Calculated properties

Bi$_{3}$Ti$_{13}$ [No. 38]
functional: r2SCAN
magnetisation: 0.17 T
spin polarisation at Fermi level: 34 %

CrF$_{6}$In$_{2}$Rb [No. 58]
functional: r²SCAN+U
magnetisation: 0.19 T

Cl$_{4}$CsU [No. 15]
functional: r²SCAN+U
magnetisation: 0.17 T

Na2CuP2O7 [P21/c]
functional: r²SCAN+U
magnetisation: 0.077 T

Ce$_{2}$N$_{6}$NpU [No. 14]
functional: r2SCAN
magnetisation: 0.24 T
spin polarisation at Fermi level: 100 %

F$_{8}$Mg$_{2}$NaV [No. 65]
functional: r²SCAN+U
magnetisation: 0.17 T

Cl$_{9}$Cs$_{3}$LaNa$_{2}$ [No. 164]
functional: r²SCAN+rVV10
magnetisation: 0.025 T
spin polarisation at Fermi level: -88 %

Ba$_{2}$CuSr [No. 63]
functional: r²SCAN+rVV10
magnetisation: 0.020 T
spin polarisation at Fermi level: 39 %

Mn$_{10}$Si$_{2}$Zr [No. 4]
functional: r2SCAN
magnetisation: 0.071 T
spin polarisation at Fermi level: 1 %

Ga$_{6}$Hf$_{2}$Mn [No. 12]
functional: r2SCAN
magnetisation: 0.23 T
spin polarisation at Fermi level: -15 %

FeRh$_{2}$Sc [No. 225]
functional: r2SCAN
magnetisation: 0.90 T
spin polarisation at Fermi level: -57 %

Sr6Pd2N [P21/c]
functional: r2SCAN
magnetisation: 0.017 T
spin polarisation at Fermi level: -25 %

Bi$_{2}$CrInO$_{6}$ [No. 14]
functional: r²SCAN+U
magnetisation: 0.28 T

B$_{2}$Ca$_{2}$FeRu [No. 115]
functional: r²SCAN+rVV10
magnetisation: 0.21 T
spin polarisation at Fermi level: -51 %

FeHfIr$_{4}$Zn$_{2}$ [No. 123]
functional: r2SCAN
magnetisation: 0.43 T
spin polarisation at Fermi level: 51 %

C$_{6}$Mn$_{23}$ [No. 225]
functional: r2SCAN
magnetisation: 0.33 T
spin polarisation at Fermi level: -20 %

Co$_{6}$Ge$_{2}$P [No. 189]
functional: r2SCAN
magnetisation: 0.62 T
spin polarisation at Fermi level: -52 %

CaMnTi8(PO4)12 [R-3]
functional: r²SCAN+U
magnetisation: 0.065 T

Bi$_{4}$Mn$_{3}$O$_{12}$Sc [No. 5]
functional: r²SCAN+U
magnetisation: 0.55 T

MnNiV$_{6}$ [No. 200]
functional: r2SCAN
magnetisation: 0.009 T
spin polarisation at Fermi level: 31 %

Cu2Cl3 [Cc]
functional: r²SCAN+U
magnetisation: 0.11 T

Br$_{12}$GeMn$_{5}$ [No. 12]
functional: r²SCAN+U+rVV10
magnetisation: 0.12 T

AlCo$_{2}$ [No. 164]
functional: r2SCAN
magnetisation: 0.97 T
spin polarisation at Fermi level: -22 %

EuH$_{6}$Mg$_{2}$ [No. 123]
functional: r2SCAN
magnetisation: 0.74 T

TaBr4F6 [P21/c]
functional: r²SCAN+rVV10
magnetisation: 0.053 T

Bi$_{2}$CrTe$_{6}$Tl$_{3}$ [No. 12]
functional: r²SCAN+rVV10
magnetisation: 0.090 T
spin polarisation at Fermi level: 50 %

Br$_{8}$Cu$_{2}$RbU [No. 2]
functional: r²SCAN+U
magnetisation: 0.028 T
spin polarisation at Fermi level: 100 %

B$_{2}$F$_{8}$Ni [No. 15]
functional: r²SCAN+U+rVV10
magnetisation: 0.18 T

Ba$_{2}$CuNiSb$_{2}$ [No. 187]
functional: r²SCAN+rVV10
magnetisation: 0.009 T
spin polarisation at Fermi level: -43 %

CoFe$_{10}$VY [No. 44]
functional: r2SCAN
magnetisation: 1.64 T
spin polarisation at Fermi level: -35 %

FePd$_{13}$ [No. 12]
functional: r2SCAN
magnetisation: 0.44 T
spin polarisation at Fermi level: -63 %

Zr2Fe3Ir [R-3m]
functional: r2SCAN
magnetisation: 0.83 T
spin polarisation at Fermi level: -16 %